Calculated properties

Sc₁₀In₃Sb₃ (P6̄2m, #189) was studied in r2SCAN, where its 3d-projected electron count per Sc site in the occupied bands equals 1.8, its DOS-weighted average of E − EF over occupied Sc 3d states equals -1.41 eV, its 5s-projected electron count per In site in the occupied bands equals 1.3, its DOS-weighted average of E − EF over occupied In 5s states equals -5.74 eV, its 5p-projected electron count per In site in the occupied bands equals 2.9 and its DOS-weighted average of E − EF over occupied In 5p states equals -1.74 eV. LiYGa₄ (P6̄m2, #187) was studied in r2SCAN with spin–orbit coupling (remark: The undoped crystal's own electrons and holes change the coefficient by 10 μV/K or more up to 10²⁰ per cm³ at 300 K, up to 10²⁰ at 600 K and up to 10²⁰ at 900 K, and the second set's often at heavier doping and lower temperature too. Those values, of which some even have their sign reversed, hang on the overlap, and on giving electrons and holes the same relaxation time. r2SCAN can close a real gap. HSE06 gives these bands no gap), where its undoped electrical conductivity over relaxation time along the a axis at 300 K equals 69 ×10¹⁸ per Ω m s, its undoped electrical conductivity over relaxation time along the a axis at 600 K equals 72 ×10¹⁸ per Ω m s, its undoped electrical conductivity over relaxation time along the a axis at 900 K equals 79 ×10¹⁸ per Ω m s, its undoped electrical conductivity over relaxation time along the c axis at 300 K equals 56 ×10¹⁸ per Ω m s, its undoped electrical conductivity over relaxation time along the c axis at 600 K equals 57 ×10¹⁸ per Ω m s and its undoped electrical conductivity over relaxation time along the c axis at 900 K equals 60 ×10¹⁸ per Ω m s. CaZnH₄ (Cmcm, #63) was studied in r2SCAN shifted to the HSE06 gap, where its long-wavelength refractive index equals 1.90, its electronic contribution to the dielectric constant equals 3.62, its refractive index at a wavelength of 589 nm equals 1.96, its double refraction at long wavelengths equals 0.086, its 589 nm birefringence equals 0.098 and its Abbe value equals 21. LuTi₃N₄ (P6₃/mmc, #194) was studied in r2SCAN, where its second-order elastic constant C33 equals 510.2 GPa, its second-order elastic constant C44 equals 182.6 GPa, its νH equals 0.221, its longitudinal wave velocity of the polycrystalline aggregate equals 8.150 km s⁻¹, its isotropic aggregate VS equals 4.878 km s⁻¹ and its Debye temperature from elastic constants equals 739.5 K. C12H8FeN10 (C2/m) was studied in r2SCAN+rVV10 shifted to the HSE06 gap, where its long-wavelength refractive index equals 1.85, its electronic contribution to the dielectric constant equals 3.43, its refractive index at a wavelength of 589 nm equals 1.93, its double refraction at long wavelengths equals 0.123, its 589 nm birefringence equals 0.231 and its Abbe value equals 10. Within r2SCAN with HSE06 band edges, a cadmium vacancy defect (v(Cd)) in Cu₂CdSnSe₃S (Cm, #8) (remark: further charges may be stable) is found to have a (0/-2) transition level above the valence band of 0.23 eV and a (0/-2) transition level below the conduction band of 0.50 eV. Na₃Cu₃O₄ (C2/m, #12) was studied in r2SCAN+U, where its density ρ equals 4.44 g/cc. Sc₁₁Ru₄ (Fm3̄m, #225) was studied in r2SCAN, where its formation energy equals -0.4 eV/atom. Within r2SCAN, Ba2Rh4Si5 (Cmcm) is found to have a barium 5d density of states at the Fermi energy per eV per barium atom of 0.11, a rhodium 4d density of states at the Fermi energy per eV per rhodium atom of 0.23 and a silicon 3p density of states at the Fermi energy per eV per silicon atom of 0.15. In₂Te₂S (C2/m, #12) was studied in HSE06 with spin–orbit coupling, where its intrinsic carrier density at 900 K equals 1.3e+15 cm⁻³. Within r2SCAN, Ni12ZnGa3 (P4/mmm) is found to have a worst-axis resistivity scaling figure of merit ρ0 × λ of 17.1 ×10⁻¹⁶ Ω m² and a degree of transport spin polarisation of 16 %. Within r2SCAN, LiB (Fd-3m) is found to have a volume per atom of 7 Å³/atom.